When Ge₂BiSc₃Te₈ (space group Pm, #6) (+0.5% uniaxial strain along [010]) is calculated with r2SCAN+rVV10, the d_max from Te to its first coordination shell is 3.362 Å and the mean strain normal to the load axis is -0.144 %.